Simulation summary

PBE0 gives In3AlN3As (space group Cm) a computed E_gap of 1.25 eV.
r2SCAN meta-GGA predicts that orthorhombic Pd5PtCu6 (space group Cmmm) has an imaginary part of the dielectric constant due to interband transitions at 3 eV of 9.8 and an imaginary part of the dielectric constant due to interband transitions at 5 eV of 5.5.
r²SCAN with spin–orbit coupling predicts that rhombohedral MgSb2Te4 (space group R-3m) (remark: The undoped crystal's own electrons and holes change the coefficient by 10 μV/K or more up to 10¹⁸ per cm³ at 600 K and up to 10¹⁹ at 900 K, and the second set's often at heavier doping and lower temperature too. Those values, of which some even have their sign reversed, hang on the gap, and on giving electrons and holes the same relaxation time. r2SCAN usually makes a gap too narrow. HSE06 gives these bands a gap of 0.48 eV) has a S (undoped, 300 K) of -202 uV/K, a S (undoped, 600 K) of -135 uV/K and a S (undoped, 900 K) of -144 uV/K.
HSE06 hybrid DFT gives AlPSe4 (space group I222) a computed minimum vertical gap between the valence and conduction bands of 2.40 eV and a computed E_g^SOC of 2.20 eV.
r²SCAN+rVV10 gives Cs3Na2PuBr9 (space group P-3m1) an atomic volume of 35.9 Å³ per atom.
r2SCAN meta-GGA predicts that trigonal K2RhO2F (space group P-3m1) has a ρ_calc of 4.624 g/cm^3, a mean nearest-neighbour distance of 2.327 Å, a cell parameter a of 3.262 Å, a c of 9.041 Å and a mean distance d_avg of the 6 nearest atoms from the K site of 2.602 Å.
r²SCAN+rVV10 predicts that elpasolite Cs2LiYCl6 has a F_vib(50 K) of 24 meV per atom, a F_vib(100 K) of 18 meV per atom, a F_vib(200 K) of -8 meV per atom, a F_vib(298 K) of -45 meV per atom, a F_vib(600 K) of -201 meV per atom and a F_vib(1000 K) of -468 meV per atom.
r2SCAN meta-GGA gives hexagonal YMg3Cu2 (space group P6_3/mmc) an imaginary part of the dielectric constant due to interband transitions at 3 eV of 7.8 and an imaginary part of the dielectric constant due to interband transitions at 5 eV of 4.6.